DFT results

CuNiF4 (space group Cmmm) by r2SCAN+U → Bader partial charge averaged over Cu sites 1.47 e, Bader partial charge averaged over Ni sites 1.52 e, Bader partial charge averaged over F sites -0.75 e
YFeAl11 (space group C2/m) by r2SCAN → Bader partial charge averaged over Y sites 1.56 e, Bader partial charge averaged over Fe sites -2.46 e, Bader partial charge averaged over Al sites 0.08 e